compound, space group, functional, remark, heat of formation [eV/atom]
intermetallic Pd2AgZn, "P4/mmm, no. 123", rMS-RPBEl, -, -0.35
intermetallic Sc4Ag3Au2, "P-3m1, no. 164", r2SCAN, -, -0.47
intermetallic NbVTa2, "Fm-3m, no. 225", r²SCAN+SOC, -, 0.04
intermetallic Ca9Pd, "P63/mcm, no. 193", r2SCAN, -, -0.15
BaBiKO7U, "Ama2, no. 40", HSE06, -, -2.30
FeAlO4, P21/c, PBEsol, not the ground state, -1.90
Ag2CdGeS4, Pna21, r2SCAN, -, -0.45
AsRhSe, "P213, no. 198", r2SCAN, -, -0.66
Al5AsPSb3, "R3m, no. 160", PET-OMat-S (machine-learned potential), -, -0.25
intermetallic V2ReRu, "P4/mmm, no. 123", r2SCAN, -, -0.38
hexagonal GaInO3, "P63/mmc, no. 194", SevenNet-l3i5 (machine-learned potential), -, -1.72
Cs2Rb3AuP2 (cesium rubidium gold phosphide), "P63/mmc, no. 194", r²SCAN+rVV10, -, -0.47
intermetallic PtAuCuZn, "Pmmm, no. 47", SevenNet-l3i5 (machine-learned potential), -, -0.28
VTaGe4 (vanadium tantalum germanide), "C2/m, no. 12", HSE06, -, -0.17
BaPdGa3, I4mm, r2SCAN, -, -0.60
intermetallic Ba4Sr3Ca, "C2/m, no. 12", r2SCAN, -, -0.01
Ba2Pt3AgZn4, P-4m2, r2SCAN, -, -0.60
Ga16NiSe16Sr7Te16, "P2, no. 3", HSEsol, -, -0.94
intermetallic PdZn2In, "Cmcm, no. 63", r2SCAN, -, -0.28
intermetallic Pd2AuSn2, "P3m1, no. 156", LDA, -, -0.41
Ge3Si2C, I-4m2, LAK, doubtful: it includes the strain energy of another functional's geometry, 0.43
Cs2F3IPd, "Amm2, no. 38", MS2, doubtful: it includes the strain energy of another functional's geometry, -1.89
Rb2SrUSe4 (rubidium strontium uranium selenide), "P2/m, no. 10", r²SCAN+rVV10, -, -1.78
RbSb3Se5, "Pnma, no. 62", r²SCAN+rVV10, -, -0.51